## Sr (Fm-3m)
r2SCAN results
cohesive energy: 1.80 eV per atom
observed: cohesive energy 164 kJ/mol (0 K)